Compound, Symmetry, Functional, Result
Y3Mg3CuAuAl, P-6, r²SCAN, interband ε2 (3 eV) 7.5; interband ε2 (5 eV) 6.1
Ni3PtAl4, "P4/mmm, tetragonal", r²SCAN, interband ε2 (3 eV) 11; interband ε2 (5 eV) 8.2
LaBiSe, "I4/mmm, tetragonal", r2SCAN+rVV10, interband ε2 (0.5 eV) 2.2; interband ε2 (0.75 eV) 7.1; interband ε2 (1 eV) 6.0; interband ε2 (1.25 eV) 3.8; interband ε2 (1.5 eV) 3.2; interband ε2 (2 eV) 5.3
MnCo5Al4, "P4/mmm, tetragonal", r²SCAN, interband ε2 (0.5 eV) 36; interband ε2 (0.75 eV) 37; interband ε2 (1 eV) 28; interband ε2 (1.25 eV) 28; interband ε2 (1.5 eV) 21; interband ε2 (2 eV) 14
Hf2V3Ir, "R-3m, rhombohedral", r²SCAN, interband ε2 (3 eV) 16; interband ε2 (5 eV) 8.6
HfRhSn, P-62c, r²SCAN, interband ε2 (3 eV) 16; interband ε2 (5 eV) 12
diiron silicide (Fe2Si), "P-62m, hexagonal", r²SCAN, interband ε2 (0.5 eV) 40; interband ε2 (0.75 eV) 36; interband ε2 (1 eV) 43; interband ε2 (1.25 eV) 43; interband ε2 (1.5 eV) 32; interband ε2 (2 eV) 25
YScHf2As4, "P2/m, monoclinic", r²SCAN, interband ε2 (0.5 eV) 12; interband ε2 (0.75 eV) 8.9; interband ε2 (1 eV) 6.0; interband ε2 (1.25 eV) 6.0; interband ε2 (1.5 eV) 6.5; interband ε2 (2 eV) 8.1
B20 FeGe, P213, r²SCAN, interband ε2 (0.5 eV) 56; interband ε2 (0.75 eV) 36; interband ε2 (1 eV) 24; interband ε2 (1.25 eV) 25; interband ε2 (1.5 eV) 24; interband ε2 (2 eV) 22
Ca2InN, R-3m, r²SCAN, interband ε2 (3 eV) 2.9; interband ε2 (5 eV) 3.5
Ag3Ga8Al2, "C2/m, monoclinic", r²SCAN, interband ε2 (3 eV) 13; interband ε2 (5 eV) 2.8
CaYCu, "I4mm, tetragonal", r²SCAN, interband ε2 (0.5 eV) 47; interband ε2 (0.75 eV) 30; interband ε2 (1 eV) 27; interband ε2 (1.25 eV) 25; interband ε2 (1.5 eV) 18; interband ε2 (2 eV) 11
Y2Al3, "Cmce, orthorhombic", r²SCAN, interband ε2 (3 eV) 14; interband ε2 (5 eV) 7.7
RuPdAs, "F-43m, cubic", r²SCAN, interband ε2 (0.5 eV) 17; interband ε2 (0.75 eV) 19; interband ε2 (1 eV) 27; interband ε2 (1.25 eV) 24; interband ε2 (1.5 eV) 22; interband ε2 (2 eV) 14
Ti8C3Sb2N3, "P-3m1, trigonal", r²SCAN, interband ε2 (0.5 eV) 69; interband ε2 (0.75 eV) 56; interband ε2 (1 eV) 56; interband ε2 (1.25 eV) 39; interband ε2 (1.5 eV) 27; interband ε2 (2 eV) 18
Hf3PN6, "Cmc2_1, orthorhombic", r²SCAN, interband ε2 (3 eV) 1.4; interband ε2 (5 eV) 5.1
CaYS2, P4/mmm, r²SCAN, interband ε2 (3 eV) 0.22; interband ε2 (5 eV) 4.7
Ti4InGaN2, "P-6m2, hexagonal", r²SCAN, interband ε2 (3 eV) 13; interband ε2 (5 eV) 12
Sr3Ag2Sn3, "Cmcm, orthorhombic", r²SCAN, interband ε2 (3 eV) 10; interband ε2 (5 eV) 5.4
SrCu4Al2, "I4/mcm, tetragonal", r²SCAN, interband ε2 (0.5 eV) 78; interband ε2 (0.75 eV) 43; interband ε2 (1 eV) 29; interband ε2 (1.25 eV) 16; interband ε2 (1.5 eV) 11; interband ε2 (2 eV) 8.1
Y8As3S4, C2/m, r²SCAN, interband ε2 (0.5 eV) 45; interband ε2 (0.75 eV) 39; interband ε2 (1 eV) 21; interband ε2 (1.25 eV) 15; interband ε2 (1.5 eV) 9.8; interband ε2 (2 eV) 4.2
CaNi3B2, P6/mmm, r²SCAN, interband ε2 (3 eV) 6.1; interband ε2 (5 eV) 6.7
Zr2NbC3, "Pnma, orthorhombic", r²SCAN, interband ε2 (3 eV) 13; interband ε2 (5 eV) 11
Ca2Au3ZnGa4, "P-4m2, tetragonal", r²SCAN, interband ε2 (3 eV) 6.4; interband ε2 (5 eV) 5.6
La3RuC3, Cmcm, r²SCAN, interband ε2 (3 eV) 12; interband ε2 (5 eV) 7.8
Ni6GaAl, "P4/mmm, tetragonal", r²SCAN, interband ε2 (3 eV) 9.4; interband ε2 (5 eV) 7.5
NiHf2N2, "I4/mmm, tetragonal", r²SCAN, interband ε2 (0.5 eV) 20; interband ε2 (0.75 eV) 13; interband ε2 (1 eV) 9.4; interband ε2 (1.25 eV) 8.3; interband ε2 (1.5 eV) 7.2; interband ε2 (2 eV) 7.8
Sr3ZnGa, "Cmcm, orthorhombic", r2SCAN+rVV10, interband ε2 (0.5 eV) 76; interband ε2 (0.75 eV) 53; interband ε2 (1 eV) 29; interband ε2 (1.25 eV) 19; interband ε2 (1.5 eV) 17; interband ε2 (2 eV) 11
D019 MgCd3, -, r²SCAN, interband ε2 (3 eV) 4.6; interband ε2 (5 eV) 0.70
Ti4CP2N, "P-3m1, trigonal", r²SCAN, interband ε2 (0.5 eV) 30; interband ε2 (0.75 eV) 33; interband ε2 (1 eV) 30; interband ε2 (1.25 eV) 28; interband ε2 (1.5 eV) 24; interband ε2 (2 eV) 20
BaPt6B2, "P6/mmm, hexagonal", r²SCAN, interband ε2 (3 eV) 13; interband ε2 (5 eV) 6.6
Y3PtIn3Sn2, "P-62m, hexagonal", r²SCAN, interband ε2 (0.5 eV) 19; interband ε2 (0.75 eV) 14; interband ε2 (1 eV) 14; interband ε2 (1.25 eV) 21; interband ε2 (1.5 eV) 25; interband ε2 (2 eV) 24